At the r²SCAN level, ordered CuSn1.5Ge0.5Te3 (space group #12) shows a mean distance from the Cu site to its 6 nearest neighbours of 2.853 Å.